Simulation summary

r2SCAN predicts that Hf2Co2Ir [P4/mbm] has an abs(C<sub>Q</sub>) for Co of 32.0 MHz and a maximum cobalt nuclear quadrupole resonance (NQR) frequency of 6.54 MHz.

r2SCAN+rVV10 predicts that TlPbSbBr<sub>6</sub> [P-31c] has an abs(C<sub>Q</sub>) for Sb of 2.85 MHz, a maximum antimony nuclear quadrupole resonance (NQR) frequency of 0.855 MHz, a V<sub>zz</sub>(Br) of 19.8 ×10²¹ V/m², an asymmetry parameter η of the Br EFG tensor of 0.97, an abs(C<sub>Q</sub>) for Br of 148 MHz and a maximum bromine nuclear quadrupole resonance (NQR) frequency of 84.9 MHz.

r2SCAN+rVV10 gives BaCuSb<sub>2</sub> [Cmcm] an abs(C<sub>Q</sub>) for Cu of 5.47 MHz and a maximum copper nuclear quadrupole resonance (NQR) frequency of 2.83 MHz.